{"compound": "AgCuPdSn", "space_group": "F-43m", "method": "r2SCAN+rVV10", "unit cell volume [Å³]": 256.6, "number of atoms in the cell": 16}
{"compound": "CrNbO4", "space_group": "I-4m2", "method": "r²SCAN", "unit cell volume (Z = 2) [Å³]": 143.9}
{"compound": "Pb2SnGeAs4", "space_group": "I-4", "method": "PET-MAD-S 1.6 (machine-learned potential)", "unit cell volume [Å³]": 458.3, "number of atoms in the cell": 16, "volume per atom [Å³]": 28.64}
{"compound": "Sr3NiO4", "space_group": "Pmn21", "method": "r2SCAN+U", "unit cell volume [Å³]": 245.4, "number of formula units Z": 2}
{"compound": "ordered Ge0.875Sn0.125", "space_group": "P3m1", "method": "PET-MAD-S 1.6 (machine-learned potential)", "unit cell volume (8 atoms) [Å³]": 196.5}
{"compound": "CsV2S2O", "space_group": "P4/mmm", "method": "LDA", "unit cell volume (6 atoms) [Å³]": 108.2}
{"compound": "Na4SrTe2F2", "space_group": "P4/mmm", "method": "PBE+D4", "unit cell volume [Å³]": 280.2, "number of formula units Z": 1, "volume per atom [Å³]": 31.13}
{"compound": "C14H13ClN2PdS", "space_group": "P-1", "method": "r2SCAN+rVV10", "unit cell volume (64 atoms) [Å³]": 656.6, "volume per atom [Å³]": 10.26}